r²SCAN run on YGaAl in C2/m finished: states at the Fermi level per eV per atom of its element (Y 4d) = 0.92, states at the Fermi level per eV per atom of its element (Ga 4s) = 0.026, states at the Fermi level per eV per atom of its element (Ga 4p) = 0.24, states at the Fermi level per eV per atom of its element (Al 3p) = 0.24
r²SCAN run on BaAu5In2 in Pnma finished: states at the Fermi level per eV per atom of its element (Ba 5d) = 0.44, states at the Fermi level per eV per atom of its element (Au 5d) = 0.073, states at the Fermi level per eV per atom of its element (In 5s) = 0.097, states at the Fermi level per eV per atom of its element (In 5p) = 0.53
r²SCAN run on La5Ni6Al11 in Cmmm finished: states at the Fermi level per eV per atom of its element (La 5d) = 0.47, states at the Fermi level per eV per atom of its element (La 4f) = 0.052, states at the Fermi level per eV per atom of its element (Ni 3d) = 0.27, states at the Fermi level per eV per atom of its element (Al 3p) = 0.24
r²SCAN run on YSc2Sn in P4/mmm finished: states at the Fermi level per eV per atom of its element (Y 4d) = 0.67, states at the Fermi level per eV per atom of its element (Sc 3d) = 0.72, states at the Fermi level per eV per atom of its element (Sn 5s) = 0.005, states at the Fermi level per eV per atom of its element (Sn 5p) = 0.17
r²SCAN run on La6Ga2Ge in Immm finished: states at the Fermi level per eV per atom of its element (La 5d) = 0.96, states at the Fermi level per eV per atom of its element (La 4f) = 0.086, states at the Fermi level per eV per atom of its element (Ga 4s) = 0.010, states at the Fermi level per eV per atom of its element (Ga 4p) = 0.32, states at the Fermi level per eV per atom of its element (Ge 4s) = 0.021, states at the Fermi level per eV per atom of its element (Ge 4p) = 0.17
r²SCAN run on Fe3Rh4In in P4/mmm finished: states at the Fermi level per eV per atom of its element (Fe 3d) = 0.98, states at the Fermi level per eV per atom of its element (Rh 4d) = 0.38, states at the Fermi level per eV per atom of its element (In 5s) = 0.027, states at the Fermi level per eV per atom of its element (In 5p) = 0.19
r²SCAN run on TiFeSi in P-62m finished: states at the Fermi level per eV per atom of its element (Ti 3d) = 0.61, states at the Fermi level per eV per atom of its element (Fe 3d) = 0.52, states at the Fermi level per eV per atom of its element (Si 3p) = 0.13
r²SCAN run on LiEu2Ge3 in Pnnm finished: states at the Fermi level per eV per atom of its element (Eu 5d) = 0.31, states at the Fermi level per eV per atom of its element (Eu 4f) = 1.23, states at the Fermi level per eV per atom of its element (Ge 4s) = 0.005, states at the Fermi level per eV per atom of its element (Ge 4p) = 0.18
r²SCAN run on Y6GaAl5 in Cmmm finished: states at the Fermi level per eV per atom of its element (Y 4d) = 0.42, states at the Fermi level per eV per atom of its element (Ga 4s) = 0.056, states at the Fermi level per eV per atom of its element (Ga 4p) = 0.14, states at the Fermi level per eV per atom of its element (Al 3p) = 0.15
r²SCAN run on V6W3Ru in P2_1/m finished: states at the Fermi level per eV per atom of its element (V 3d) = 0.62, states at the Fermi level per eV per atom of its element (W 5d) = 0.34, states at the Fermi level per eV per atom of its element (Ru 4d) = 0.21
r²SCAN run on CsCl-type TiRe finished: states at the Fermi level per eV per atom of its element (Ti 3d) = 0.53, states at the Fermi level per eV per atom of its element (Re 5d) = 0.59
r²SCAN run on Ba2Ni4Ga3Sn in P-4m2 finished: states at the Fermi level per eV per atom of its element (Ba 5d) = 0.42, states at the Fermi level per eV per atom of its element (Ni 3d) = 0.65, states at the Fermi level per eV per atom of its element (Ga 4s) = 0.063, states at the Fermi level per eV per atom of its element (Ga 4p) = 0.47, states at the Fermi level per eV per atom of its element (Sn 5s) = 0.031, states at the Fermi level per eV per atom of its element (Sn 5p) = 0.60
r²SCAN run on Zr2IrP in P21/m finished: states at the Fermi level per eV per atom of its element (Zr 4d) = 0.80, states at the Fermi level per eV per atom of its element (Ir 5d) = 0.33, states at the Fermi level per eV per atom of its element (P 3p) = 0.14
r²SCAN run on Hf2CuZn3 in Pmm2 finished: states at the Fermi level per eV per atom of its element (Hf 5d) = 1.42, states at the Fermi level per eV per atom of its element (Cu 3d) = 0.18, states at the Fermi level per eV per atom of its element (Zn 3d) = 0.025
r2SCAN+rVV10 run on Y8P3Te4Se in R-3m finished: states at the Fermi level per eV per atom of its element (Y 4d) = 0.53, states at the Fermi level per eV per atom of its element (P 3p) = 0.049, states at the Fermi level per eV per atom of its element (Te 5s) = 0.004, states at the Fermi level per eV per atom of its element (Te 5p) = 0.075, states at the Fermi level per eV per atom of its element (Se 4p) = 0.048
r²SCAN run on PrCuIn in P-62m finished: states at the Fermi level per eV per atom of its element (Pr 5d) = 0.96, states at the Fermi level per eV per atom of its element (Cu 3d) = 0.089, states at the Fermi level per eV per atom of its element (In 5s) = 0.023, states at the Fermi level per eV per atom of its element (In 5p) = 0.51
r²SCAN run on Cu2In in Fd-3m finished: states at the Fermi level per eV per atom of its element (Cu 3d) = 0.081, states at the Fermi level per eV per atom of its element (In 5s) = 0.053, states at the Fermi level per eV per atom of its element (In 5p) = 0.29
r²SCAN run on Sr5Mg19Si12 in P-62m finished: states at the Fermi level per eV per atom of its element (Sr 4d) = 0.054, states at the Fermi level per eV per atom of its element (Si 3p) = 0.11
r²SCAN run on FeCo14Ni in Amm2 finished: states at the Fermi level per eV per atom of its element (Fe 3d) = 0.29, states at the Fermi level per eV per atom of its element (Co 3d) = 0.51, states at the Fermi level per eV per atom of its element (Ni 3d) = 0.38
r²SCAN run on Sc3RuGa2AlGe2 in Amm2 finished: states at the Fermi level per eV per atom of its element (Ge 4p) = 0.087
r²SCAN run on Mg3In4 in I4/mmm finished: states at the Fermi level per eV per atom of its element (In 5s) = 0.13, states at the Fermi level per eV per atom of its element (In 5p) = 0.40
r²SCAN run on Ba2Zn4Ga3Sn in P-4m2 finished: states at the Fermi level per eV per atom of its element (Ba 5d) = 0.56, states at the Fermi level per eV per atom of its element (Zn 3d) = 0.014, states at the Fermi level per eV per atom of its element (Ga 4s) = 0.053, states at the Fermi level per eV per atom of its element (Ga 4p) = 0.59, states at the Fermi level per eV per atom of its element (Sn 5s) = 0.052, states at the Fermi level per eV per atom of its element (Sn 5p) = 0.44
r²SCAN run on Hf6FeTe2 in P-62m finished: states at the Fermi level per eV per atom of its element (Hf 5d) = 0.56, states at the Fermi level per eV per atom of its element (Fe 3d) = 0.70, states at the Fermi level per eV per atom of its element (Te 5s) = 0.009, states at the Fermi level per eV per atom of its element (Te 5p) = 0.038
r²SCAN run on Zr5H8 in I4/m finished: states at the Fermi level per eV per atom of its element (Zr 4d) = 0.60, states at the Fermi level per eV per atom of its element (H 1s) = 0.002
r²SCAN run on Sc3ZnN in Imma finished: states at the Fermi level per eV per atom of its element (Sc 3d) = 0.16, states at the Fermi level per eV per atom of its element (Zn 3d) = 0.005, states at the Fermi level per eV per atom of its element (N 2p) = 0.004
r²SCAN run on Au2AgIn in I4/mmm finished: states at the Fermi level per eV per atom of its element (Au 5d) = 0.077, states at the Fermi level per eV per atom of its element (Ag 4d) = 0.051, states at the Fermi level per eV per atom of its element (In 5s) = 0.14, states at the Fermi level per eV per atom of its element (In 5p) = 0.39
r2SCAN+U run on CaCu3Co4O12 in Im-3 finished: states at the Fermi level per eV per atom of its element (Ca 3d) = 0.053, states at the Fermi level per eV per atom of its element (Cu 3d) = 0.062, states at the Fermi level per eV per atom of its element (Co 3d) = 0.57, states at the Fermi level per eV per atom of its element (O 2p) = 0.43
r²SCAN run on RhPt2Ag in P4/mmm finished: states at the Fermi level per eV per atom of its element (Rh 4d) = 1.35, states at the Fermi level per eV per atom of its element (Pt 5d) = 0.67, states at the Fermi level per eV per atom of its element (Ag 4d) = 0.098
r²SCAN run on Ca2MgPd4Si3 in P-4m2 finished: states at the Fermi level per eV per atom of its element (Ca 3d) = 0.44, states at the Fermi level per eV per atom of its element (Pd 4d) = 0.27, states at the Fermi level per eV per atom of its element (Si 3p) = 0.70
r²SCAN run on Ba6Ag5In in Immm finished: states at the Fermi level per eV per atom of its element (Ba 5d) = 1.04, states at the Fermi level per eV per atom of its element (Ag 4d) = 0.036, states at the Fermi level per eV per atom of its element (In 5s) = 0.030, states at the Fermi level per eV per atom of its element (In 5p) = 1.06
r²SCAN run on Ce3In in Pm-3m finished: states at the Fermi level per eV per atom of its element (Ce 5d) = 0.60, states at the Fermi level per eV per atom of its element (Ce 4f) = 1.81, states at the Fermi level per eV per atom of its element (In 5s) = 0.007, states at the Fermi level per eV per atom of its element (In 5p) = 0.20
r²SCAN run on BaMg2InGa in I4mm finished: states at the Fermi level per eV per atom of its element (Ba 5d) = 0.50, states at the Fermi level per eV per atom of its element (In 5s) = 0.033, states at the Fermi level per eV per atom of its element (In 5p) = 0.73, states at the Fermi level per eV per atom of its element (Ga 4s) = 0.038, states at the Fermi level per eV per atom of its element (Ga 4p) = 0.60